formula & space group & functional & result \\
\hline
TaMoAu & P21/m & r²SCAN & N_5d(E_F) of Ta in states/(eV·Ta atom) 1.03; N_4d(E_F) of Mo in states/(eV·Mo atom) 0.57; N_5d(E_F) of Au in states/(eV·Au atom) 0.12 \\
Mg2AgIn & I4/mmm, no. 139 & r²SCAN & N_4d(E_F) of Ag in states/(eV·Ag atom) 0.039; N_5s(E_F) of In in states/(eV·In atom) 0.10; N_5p(E_F) of In in states/(eV·In atom) 0.52 \\
AgMo6S8 Chevrel phase & - & r²SCAN & N_4d(E_F) of Ag in states/(eV·Ag atom) 0.057; N_4d(E_F) of Mo in states/(eV·Mo atom) 0.93; N_3p(E_F) of S in states/(eV·S atom) 0.24 \\
Sr2MgAg3Al4 & P-4m2 & r²SCAN & N_4d(E_F) of Sr in states/(eV·Sr atom) 0.60; N_4d(E_F) of Ag in states/(eV·Ag atom) 0.068; N_3p(E_F) of Al in states/(eV·Al atom) 0.75 \\
HfTa3Cr8 & P3m1, no. 156 & r²SCAN & N_5d(E_F) of Hf in states/(eV·Hf atom) 0.25; N_5d(E_F) of Ta in states/(eV·Ta atom) 0.33; N_3d(E_F) of Cr in states/(eV·Cr atom) 0.72 \\
CaLa3Al2 & Pmc21 & r²SCAN & N_3d(E_F) of Ca in states/(eV·Ca atom) 0.27; N_5d(E_F) of La in states/(eV·La atom) 1.25; N_4f(E_F) of La in states/(eV·La atom) 0.12; N_3p(E_F) of Al in states/(eV·Al atom) 0.40 \\
Ca3LaGa4 & P4/mmm, no. 123 & r²SCAN & N_3d(E_F) of Ca in states/(eV·Ca atom) 0.38; N_5d(E_F) of La in states/(eV·La atom) 0.63; N_4f(E_F) of La in states/(eV·La atom) 0.18; N_4s(E_F) of Ga in states/(eV·Ga atom) 0.050; N_4p(E_F) of Ga in states/(eV·Ga atom) 0.56 \\
Co2Ta9S6 & P-62m, no. 189 & r²SCAN & N_3d(E_F) of Co in states/(eV·Co atom) 0.61; N_5d(E_F) of Ta in states/(eV·Ta atom) 0.53; N_3p(E_F) of S in states/(eV·S atom) 0.060 \\
PrPdAl & P-62m, no. 189 & r²SCAN & N_5d(E_F) of Pr in states/(eV·Pr atom) 0.76; N_4d(E_F) of Pd in states/(eV·Pd atom) 0.19; N_3p(E_F) of Al in states/(eV·Al atom) 0.62 \\
AgVS2 & P63/mmc, no. 194 & r²SCAN & N_4d(E_F) of Ag in states/(eV·Ag atom) 0.001; N_3d(E_F) of V in states/(eV·V atom) 0.11; N_3p(E_F) of S in states/(eV·S atom) 0.009 \\
YScMg2 & Fm-3m, no. 225 & r²SCAN & N_4d(E_F) of Y in states/(eV·Y atom) 1.33; N_3d(E_F) of Sc in states/(eV·Sc atom) 1.56 \\
Tm & Fm-3m & r²SCAN & N_5d(E_F) of Tm in states/(eV·Tm atom) 1.32 \\
Nb2VRh9 & P4/mmm, no. 123 & r²SCAN & N_4d(E_F) of Nb in states/(eV·Nb atom) 0.24; N_3d(E_F) of V in states/(eV·V atom) 0.50; N_4d(E_F) of Rh in states/(eV·Rh atom) 0.47 \\
Sr2IrPtZn6 & Fm-3m, no. 225 & r²SCAN & N_4d(E_F) of Sr in states/(eV·Sr atom) 0.35; N_5d(E_F) of Ir in states/(eV·Ir atom) 0.11; N_5d(E_F) of Pt in states/(eV·Pt atom) 0.082; N_3d(E_F) of Zn in states/(eV·Zn atom) 0.004 \\
Mg8RhBi2 & C2/m & r²SCAN & N_4d(E_F) of Rh in states/(eV·Rh atom) 0.35; N_6s(E_F) of Bi in states/(eV·Bi atom) 0.021; N_6p(E_F) of Bi in states/(eV·Bi atom) 0.15 \\
La4Ga2O & I4/mmm, no. 139 & r²SCAN & N_5d(E_F) of La in states/(eV·La atom) 0.66; N_4f(E_F) of La in states/(eV·La atom) 0.10; N_4s(E_F) of Ga in states/(eV·Ga atom) 0.020; N_4p(E_F) of Ga in states/(eV·Ga atom) 0.40; N_2p(E_F) of O in states/(eV·O atom) 0.015 \\
Sr3InO & P63/mmc, no. 194 & r2SCAN+rVV10 & N_4d(E_F) of Sr in states/(eV·Sr atom) 0.29; N_5s(E_F) of In in states/(eV·In atom) 0.013; N_5p(E_F) of In in states/(eV·In atom) 0.96; N_2p(E_F) of O in states/(eV·O atom) 0.025 \\
LaNb2Al4 & I4/mmm, no. 139 & r²SCAN & N_5d(E_F) of La in states/(eV·La atom) 0.89; N_4f(E_F) of La in states/(eV·La atom) 0.091; N_4d(E_F) of Nb in states/(eV·Nb atom) 1.43; N_3p(E_F) of Al in states/(eV·Al atom) 0.42 \\
Mg4Rh2Ag3 & P-3m1, no. 164 & r²SCAN & N_4d(E_F) of Rh in states/(eV·Rh atom) 0.41; N_4d(E_F) of Ag in states/(eV·Ag atom) 0.033 \\
Zr2Ta4Sn3C3 & C2/c, no. 15 & r²SCAN & N_4d(E_F) of Zr in states/(eV·Zr atom) 0.73; N_5d(E_F) of Ta in states/(eV·Ta atom) 0.83; N_5s(E_F) of Sn in states/(eV·Sn atom) 0.042; N_5p(E_F) of Sn in states/(eV·Sn atom) 0.23; N_2p(E_F) of C in states/(eV·C atom) 0.086 \\
BaAgBi3 & Pmn21 & r2SCAN+rVV10 & N_5d(E_F) of Ba in states/(eV·Ba atom) 0.28; N_4d(E_F) of Ag in states/(eV·Ag atom) 0.062; N_6s(E_F) of Bi in states/(eV·Bi atom) 0.032; N_6p(E_F) of Bi in states/(eV·Bi atom) 0.53 \\
Y5Br8 & C2/m, no. 12 & r2SCAN+rVV10 & N_4d(E_F) of Y in states/(eV·Y atom) 0.61; N_4p(E_F) of Br in states/(eV·Br atom) 0.024 \\
Gd2Cu2Cd & P4/mbm, no. 127 & r²SCAN & N_5d(E_F) of Gd in states/(eV·Gd atom) 1.13; N_4f(E_F) of Gd in states/(eV·Gd atom) 0.050; N_3d(E_F) of Cu in states/(eV·Cu atom) 0.088; N_4d(E_F) of Cd in states/(eV·Cd atom) 0.011 \\
TiPdSb & Pnma & r²SCAN & N_3d(E_F) of Ti in states/(eV·Ti atom) 0.95; N_4d(E_F) of Pd in states/(eV·Pd atom) 0.087; N_5s(E_F) of Sb in states/(eV·Sb atom) 0.010; N_5p(E_F) of Sb in states/(eV·Sb atom) 0.041 \\
HoCoIn5 & P4/mmm, no. 123 & r²SCAN & N_5d(E_F) of Ho in states/(eV·Ho atom) 0.36; N_3d(E_F) of Co in states/(eV·Co atom) 0.68; N_5s(E_F) of In in states/(eV·In atom) 0.034; N_5p(E_F) of In in states/(eV·In atom) 0.18 \\
CoNi9Pt2 & P4/mmm & r²SCAN & N_3d(E_F) of Co in states/(eV·Co atom) 0.99; N_3d(E_F) of Ni in states/(eV·Ni atom) 1.23; N_5d(E_F) of Pt in states/(eV·Pt atom) 0.48 \\
Sc6Ge2AsS3 & C2/m, no. 12 & r²SCAN & N_3d(E_F) of Sc in states/(eV·Sc atom) 0.31; N_4s(E_F) of Ge in states/(eV·Ge atom) 0.001; N_4p(E_F) of Ge in states/(eV·Ge atom) 0.13; N_4s(E_F) of As in states/(eV·As atom) 0.001; N_4p(E_F) of As in states/(eV·As atom) 0.056; N_3p(E_F) of S in states/(eV·S atom) 0.041 \\
BaAl2Sn2 & P4/nmm & r²SCAN & N_5d(E_F) of Ba in states/(eV·Ba atom) 0.32; N_3p(E_F) of Al in states/(eV·Al atom) 0.30; N_5s(E_F) of Sn in states/(eV·Sn atom) 0.046; N_5p(E_F) of Sn in states/(eV·Sn atom) 0.20 \\
Ag4Br5F2 & C2/m & r2SCAN+rVV10 & N_4d(E_F) of Ag in states/(eV·Ag atom) 0.47; N_4p(E_F) of Br in states/(eV·Br atom) 0.50; N_2p(E_F) of F in states/(eV·F atom) 0.23 \\
Ca2Pd6P & C2/m & r²SCAN & N_3d(E_F) of Ca in states/(eV·Ca atom) 0.17; N_4d(E_F) of Pd in states/(eV·Pd atom) 0.22; N_3p(E_F) of P in states/(eV·P atom) 0.55 \\
Zr3Rh2Sn3 & P-62m, no. 189 & r²SCAN & N_4d(E_F) of Zr in states/(eV·Zr atom) 0.81; N_4d(E_F) of Rh in states/(eV·Rh atom) 0.50; N_5s(E_F) of Sn in states/(eV·Sn atom) 0.043; N_5p(E_F) of Sn in states/(eV·Sn atom) 0.25 \\
La7Ir4Pd & Cm, no. 8 & r²SCAN & N_5d(E_F) of La in states/(eV·La atom) 0.67; N_4f(E_F) of La in states/(eV·La atom) 0.063; N_5d(E_F) of Ir in states/(eV·Ir atom) 0.14; N_4d(E_F) of Pd in states/(eV·Pd atom) 0.050 \\